First-principles data

BaSrLa$_{2}$Zn$_{4}$Si$_{4}$ in #12 was studied in LDA (remark: doubtful: it includes the strain energy of another functional's geometry), where its mixing enthalpy with respect to P-3m1 BaLaZn$_{2}$Si$_{2}$ and P-3m1 SrLaZn$_{2}$Si$_{2}$ equals 4.780 meV atom⁻¹.